According to r2SCAN meta-GGA, SnMnCu₂Se₃S (space group Cm, monoclinic) has an electron mass (at 2° from c) of 0.12 m_e, an electron mass (along b) of 0.14 m_e and an electron mass (at 2° from the normal to the bc plane) of 0.17 m_e.

According to r²SCAN+U, BiFeSe₃O₉ (space group P2₁2₁2₁, orthorhombic) has an electron mass (along c) of 43 m_e.

According to r²SCAN+rVV10, AsOCl (space group P21/c) has an electron mass (along c) of 0.17 m_e, an electron mass (normal to the bc plane) of 2.1 m_e and an electron mass (along b) of 2.7 m_e.

According to r²SCAN+U, CrMnF₄ (space group P2₁/c, monoclinic) has an electron mass (at 18° from the normal to the bc plane) of 0.73 m_e, an electron mass (along b) of 0.97 m_e and an electron mass (at 18° from c) of 1.1 m_e.

At the r²SCAN+rVV10 level, ZnSrBr₄ (space group I4₁/a, tetragonal) shows an electron mass (in the ab plane) of 0.33 m_e and an electron mass (along c) of 0.42 m_e.

According to r2SCAN meta-GGA, NaLa₂C₃O₉F (space group P-6m2, hexagonal) has an electron mass (in the ab plane) of 4.5 m_e and an electron mass (along c) of 5.5 m_e.

At the r²SCAN+U level, chromic arsenate (CrAsO₄) (space group Imma, orthorhombic) shows an electron mass (along b) of 0.56 m_e, an electron mass (along a) of 18 m_e and an electron mass (along c) of 19 m_e.

According to r2SCAN meta-GGA, MoTl₃O₃F₃ (space group R3, rhombohedral) has an electron mass (in the ab plane) of 2.8 m_e and an electron mass (along c) of 3.6 m_e.